Calculated properties

Calculations on orthorhombic indium gallium aluminum arsenide (InGa<sub>3</sub>AlAs<sub>5</sub>) (Imm2, no. 44) with DFT-PBE yield a unit cell volume (20 atoms) of 501.2 Å³.